compound	symmetry	functional	result
YInO2S	P4mm	DFT (PBEsol)	atomic volume 17 Å³/atom
SrIr2In5	Immm	r2SCAN meta-GGA	shear modulus of elasticity 27.8 GPa; E-modulus 73.7 GPa; Poisson ratio 0.33; ρ 9.27 g/cm3; bulk modulus B 68.0 GPa; universal elastic anisotropy (AU) 0.56
Fr3PoF8	I-42m	HSE06 hybrid DFT	largest magnitude of the magnetisation integrated over one Po-centred atomic sphere 0.14 μB; largest magnitude of the magnetisation integrated over one F-centred atomic sphere 0.10 μB
VNi6Ga	P4/mmm	r2SCAN meta-GGA	average Bader volume of V 8.9 Å3; average Bader volume of Ni 11.2 Å3; average Bader volume of Ga 11.1 Å3
Sr2Ni12P7	P-6	r2SCAN meta-GGA	ε2 at 0.5 eV excluding the intraband (Drude) term 77; ε2 at 0.75 eV excluding the intraband (Drude) term 46; ε2 at 1 eV excluding the intraband (Drude) term 40; ε2 at 1.25 eV excluding the intraband (Drude) term 29; ε2 at 1.5 eV excluding the intraband (Drude) term 20; ε2 at 2 eV excluding the intraband (Drude) term 15
Ta2Mo3N5	P-6m2	r2SCAN meta-GGA	E_f -0.7 eV atom⁻¹
Mg3Si9B36C	R3m	r2SCAN meta-GGA	effective mass of electrons 0.43 mₑ
La2TiPd3Sn4	P-4m2	r2SCAN meta-GGA	orbital-resolved DOS at EF for La 5d (eV⁻¹ per La atom) 0.44; orbital-resolved DOS at EF for La 4f (eV⁻¹ per La atom) 0.068; orbital-resolved DOS at EF for Ti 3d (eV⁻¹ per Ti atom) 1.09; orbital-resolved DOS at EF for Pd 4d (eV⁻¹ per Pd atom) 0.20; orbital-resolved DOS at EF for Sn 5s (eV⁻¹ per Sn atom) 0.028; orbital-resolved DOS at EF for Sn 5p (eV⁻¹ per Sn atom) 0.29
Ni5IrZn6	Cmmm	r2SCAN meta-GGA	per-atom electron population of the occupied Ni(3d) states 9.1; DOS-weighted average of E − EF over occupied Ni 3d states -1.81 eV; per-atom electron population of the occupied Ir(5d) states 8.6; DOS-weighted average of E − EF over occupied Ir 5d states -2.90 eV; per-atom electron population of the occupied Zn(3d) states 10; DOS-weighted average of E − EF over occupied Zn 3d states -7.43 eV
WC-type MoN	P-6m2	r2SCAN meta-GGA	stiffness coefficient c11 639 GPa; stiffness coefficient c12 186 GPa; stiffness coefficient c13 238 GPa; stiffness coefficient c33 758 GPa; stiffness coefficient c44 127 GPa
dinickel boride	Pnma	r2SCAN meta-GGA	electronic DOS at the Fermi energy 0.56 per eV per atom
AgCl3	R-3m	r2SCAN+rVV10	E_f -0.4 eV atom⁻¹